DFT results

Formula	Symmetry	System	Method	Result
NbVSi2As2	P4mm	-	r²SCAN	states at the Fermi level per eV per atom of its element (Nb 4d) 0.30; states at the Fermi level per eV per atom of its element (V 3d) 0.48; states at the Fermi level per eV per atom of its element (Si 3p) 0.033; states at the Fermi level per eV per atom of its element (As 4s) 0.019; states at the Fermi level per eV per atom of its element (As 4p) 0.096
MgZn2F6	P42/mnm	electrons	HSE06 + spin-orbit coupling	highest power factor over relaxation time (300 K) 3.0 ×10¹⁰ W/(m K² s); highest power factor over relaxation time (600 K) 8.2 ×10¹⁰ W/(m K² s); highest power factor over relaxation time (900 K) 15 ×10¹⁰ W/(m K² s)
CsMn3O6	C2/m	-	r2SCAN+U	electrons per atom (filled shells, Cs 5p) 6.0; band centre from the valence band top (filled shells, Cs 5p) -7.99 eV; electrons per atom (filled shells, Mn 3d) 4.8; band centre from the valence band top (filled shells, Mn 3d) -4.66 eV; electrons per atom (filled shells, O 2p) 5.0; band centre from the valence band top (filled shells, O 2p) -3.98 eV
Si7C	P-43m	-	HSE	energy of formation 0.20 eV/atom